Formula & Space group & System & Method & Remark & Result \\
\hline
AuTiZr2 & P4/mmm & (100)-plane biaxial strain: -0.8% & optB86b-vdW & - & volume 19.5 Å³/atom \\
Gd2Sn & P6_3/mmc & - & r²SCAN & - & calculated band gap 0.00 eV \\
N5Nb4 & I4/m & - & r²SCAN & - & mean on site force constant (Nb) 252 N/m; mean on site force constant (N) 232 N/m \\
O-Hf glass (33.3 at.% Hf, balance O) & - & Si dopant on an O site (Si_O) & HSE & this method missed its lab check; a learned potential made the glass & standard deviation over sites of the vertical level above valence band (charge -2 to -1) 0.58 eV \\
Ag2AlGaS4 & I-4 & N dopant on a S site (N_S), at the defect's most favorable μ limit & r2SCAN with HSE06 band edges & - & formation energy with Fermi level in mid gap 2.37 eV \\
Sb(0001) deposited on polar orthorhombic hafnia-type ZrO2(100) & - & - & r2SCAN+rVV10 & - & spacing 2.44 Å \\
HfK2Li2S4 & C2/m & [010]–[001] shear strain: +2.25% & r²SCAN & doubtful & hole mass (harmonic mean over directions) 0.771 m_e \\
PbSSe & P2/m & - & RPA@r2SCAN & - & formation energy -0.35 eV/atom \\
AgLaYZn & F-43m & Ni dopant on an Ag site (Ni_Ag), 1 of 8 replaced & r2SCAN+rVV10 & - & density of states within about 0.4 eV of the Fermi level 0.851 states/eV per atom \\
C3LiN3O3Sr & C2/c & - & r²SCAN & - & bulk modulus 65 GPa \\
AlAs4NSb4 & I-4 & uniaxially strained by +1% along [110], zero transverse strain & r²SCAN & - & lowest optical phonon at the zone centre (negative if imaginary) 58.15 cm⁻¹ \\
SrNiRuO6 & C2 & - & r2SCAN+U & - & hole mass (at 4° from a) 2.4 m_e; hole mass (along b) 4.7 m_e; hole mass (at 4° from the normal to the ab plane) 9.2 m_e \\